compound & symmetry & theory & result \\
\hline
Li4ThU3Se8 & R-3m, rhombohedral & r2SCAN & largest sphere-integrated spin magnetisation 2.64 Bohr magnetons \\
CaCoZn3 & Cmcm, orthorhombic & r2SCAN & largest sphere-integrated spin magnetisation 1.60 Bohr magnetons; energy difference E_non-AM − EAM between the most stable non-altermagnetic and altermagnetic orders -208 meV per magnetic atom \\
CsCuScS3 & Cmcm, orthorhombic & r2SCAN & largest sphere-integrated spin magnetisation 0.28 Bohr magnetons \\
Cs2NbCl4F2 & I4/mmm & r²SCAN+rVV10 & largest sphere-integrated spin magnetisation 0.41 Bohr magnetons \\